Within r2SCAN+rVV10, amorphous Hf57Si26Al17 oxide (remark: a learned potential made the glass) is found to have a density of 6.585 g/cm³, a Young's modulus of 118.516 GPa, a mean coordination of the cations of 5.359, a mean bond length of 1.968 Å and a formation energy of -3.412 eV/atom. Within r2SCAN+rVV10, Ge3In2S6 (space group R3m) is found to have a density of 4.394 g/cm³, a mean distance to the nearest neighbour of 2.516 Å, a lattice constant a of 3.711 Å, a lattice constant c of 60.84 Å and a mean distance from the In site to its 6 nearest neighbours of 2.646 Å. Within DFT-r2SCAN, V5Pd (space group Cmmm) is found to have a density of 7.37 g/cm³. NaSiC2 (space group F-43m) was studied in DFT-r2SCAN, where its density equals 2.06 g/cm³, its energy above competing phases equals 628 meV/atom and its cohesive energy equals 4.77 eV/atom. Sc9Ti2Ta2C11 (space group P-1) was studied in DFT-r2SCAN, where its density equals 5.15 g/cm³, its energy above competing phases equals 54 meV/atom, its cohesive energy equals 6.76 eV/atom and its states at Fermi level equals 0.16 per eV per atom. MnP-type IrSi (space group Pnma) was studied in DFT-r2SCAN, where its density equals 12.95 g/cm³, its energy above competing phases equals -28 meV/atom, its cohesive energy equals 6.61 eV/atom and its states at Fermi level equals 0.35 per eV per atom. Experiment gives it a density of 13.065 g/cm³ (X-ray). AcMgAgAs2 (space group P3m1) was studied in DFT-r2SCAN, where its density equals 6.68 g/cm³, its energy above competing phases equals -16 meV/atom and its cohesive energy equals 3.77 eV/atom. double perovskite Sr2CoTeO6 was studied in r2SCAN+U, where its density equals 6.02 g/cm³ and its energy above competing phases equals -42 meV/atom. Ti4CN3 (space group Pm-3m) was studied in DFT-r2SCAN, where its density equals 5.30 g/cm³, its energy above competing phases equals 5 meV/atom, its cohesive energy equals 6.82 eV/atom and its states at Fermi level equals 0.36 per eV per atom. amorphous Ge27Sb19Se54 was studied in r2SCAN+rVV10 (remark: a learned potential made the glass), where its density equals 4.899 g/cm³, its Young's modulus equals 21.863 GPa, its mean coordination equals 2.760, its mean bond length equals 2.530 Å and its formation energy equals -0.146 eV/atom. Within r2SCAN+rVV10, amorphous Te0.57Ge0.23Sn0.14Si0.06 (remark: a learned potential made the glass) is found to have a density of 5.49 g/cm³. Within DFT-r2SCAN, La5AgTi2O7S5 (space group Pnma) is found to have a density of 5.42 g/cm³.